Computed values

When C18H16S2 (space group P2_1/c, monoclinic) is calculated with rVV10, the conventional cell volume is 701.2 Å³ and the number of formula units Z is 2.
When Nb3WC4 (space group P-6m2, hexagonal) is calculated with DFT-PBEsol, the conventional cell volume (Z = 1) is 88.51 Å³ and the volume per atom is 11.06 Å³.
When gamma-CuBr (space group F-43m) is calculated with HSEsol, the conventional cell volume (8 atoms) is 178.3 Å³.
When PdBaO3 (space group P6_3mc, hexagonal) is calculated with DFT-PBEsol, the conventional cell volume is 148.1 Å³ and the number of atoms in the cell is 10.
When Al5Co4Pt (space group P4/m, tetragonal) is calculated with EAM (force field) (remark: doubtful: it relaxed to a cell whose proportions differ from the given one's by over 8%), the conventional cell volume is 136.8 Å³ and the number of atoms in the cell is 10.
When CSe2 (space group P4_2/mnm, tetragonal) is calculated with optB88-vdW, the conventional cell volume is 182.7 Å³, the number of formula units Z is 2 and the volume per atom is 30.44 Å³.
We ran GFN1-xTB (tight binding) on SnSi3 (space group Fmm2, orthorhombic) and found that its conventional cell volume is 407.1 Å³, its number of formula units Z is 4 and its volume per atom is 25.44 Å³.
We ran PET-MAD-S 1.6 (machine-learned potential) on HfNb2N3 (space group P-3m1) and found that its conventional cell volume (Z = 1) is 66.85 Å³.
We ran DFT-r2SCAN on W2AcNaO8 (space group I-4, tetragonal) and found that its conventional cell volume is 351.4 Å³ and its number of atoms in the cell is 24.
When CuTl2Cl3F (space group Cmmm, orthorhombic) is calculated with DFT-r2SCAN, the conventional cell volume is 322.6 Å³ and the number of atoms in the cell is 14.
When TiH (space group Cccm, orthorhombic) is calculated with DFT-PBEsol, the conventional cell volume is 151.5 Å³, the number of atoms in the cell is 16 and the volume per atom is 9.470 Å³.
When Ni2AuIn3 (space group Cccm) is calculated with DFT-PBEsol, the conventional cell volume is 445.4 Å³ and the number of formula units Z is 4.
When GaAg6Mg5 (space group Immm, orthorhombic) is calculated with DFT-r2SCAN, the conventional cell volume (Z = 2) is 424.3 Å³ and the volume per atom is 17.68 Å³.
When InTa4C2P (space group P-6m2, hexagonal) is calculated with LAK, the conventional cell volume is 119.9 Å³ and the number of atoms in the cell is 8.
We ran vdW-DF-C09 on Sn2Ir (space group Fm-3m, cubic) and found that its conventional cell volume (12 atoms) is 261.3 Å³ and its volume per atom is 21.77 Å³.
We ran DFT-r2SCAN on Ag2PdLiZr8 (space group I4/mmm, tetragonal) and found that its conventional cell volume is 499.3 Å³ and its number of formula units Z is 2.
We ran r2SCAN+rVV10+SOC on InCsBr2 (space group R-3m, rhombohedral) and found that its conventional cell volume (hexagonal axes) is 490.2 Å³ and its number of atoms in the cell is 12.
We ran DFT-PBEsol on Ga3In2YSc3N9 (space group P31m, trigonal) and found that its conventional cell volume is 202.3 Å³, its number of formula units Z is 1 and its volume per atom is 11.24 Å³.
We ran DFT-PBEsol on Zn3Ru6VNb2 (space group Immm, orthorhombic) and found that its conventional cell volume (Z = 2) is 333.0 Å³ and its volume per atom is 13.87 Å³.
We ran DFT-PBEsol on Ga3Co4Ni (space group P4/mmm, tetragonal) and found that its conventional cell volume is 89.77 Å³, its number of atoms in the cell is 8 and its volume per atom is 11.22 Å³.
We ran DFT-r2SCAN on Ba4Ru4AsP3F4 (space group I4mm) and found that its conventional cell volume (32 atoms) is 632.8 Å³.
We ran MACE-MPA-0+D3(BJ) (machine-learned potential) on HfOI2 (space group Cm, monoclinic) and found that its conventional cell volume (Z = 2) is 185.3 Å³ and its volume per atom is 23.16 Å³.
We ran HISS on Ga2ZnIr2Co2Cr (space group P4mm, tetragonal) (remark: doubtful) and found that its conventional cell volume (Z = 1) is 110.5 Å³.
We ran DFT-r2SCAN on Al3AuMg2 (space group P6_3/mmc, hexagonal) and found that its conventional cell volume (Z = 2) is 212.3 Å³.
When SnPb4S4Se (space group R3m) is calculated with DFT (LDA), the conventional cell volume (hexagonal axes) is 740.2 Å³ and the number of formula units Z is 3.
We ran DFT-r2SCAN on CsSnIO6 (space group P312) and found that its conventional cell volume is 166.0 Å³, its number of atoms in the cell is 9 and its volume per atom is 18.45 Å³.
We ran HSEsol on PdK2S2 (space group Immm, orthorhombic) and found that its conventional cell volume is 234.5 Å³ and its number of formula units Z is 2.
When SnMgTlCsO4 (space group R3, rhombohedral) is calculated with DFT-r2SCAN, the conventional cell volume (hexagonal axes) is 455.3 Å³ and the number of formula units Z is 3.
When MnTe (space group P-3m1) is calculated with r2SCAN+rVV10, the conventional cell volume (Z = 2) is 119.8 Å³.
When AuCuSb2 (space group Amm2) is calculated with DFT-PBEsol, the conventional cell volume is 180.8 Å³, the number of formula units Z is 2 and the volume per atom is 22.60 Å³.
We ran MS-PBEl on Ga3Rh2Ru (space group P4/mmm, tetragonal) and found that its conventional cell volume (6 atoms) is 81.05 Å³.
When AuSn2SiAs3 (space group Pc) is calculated with DFT-r2SCAN, the conventional cell volume (Z = 2) is 340.2 Å³.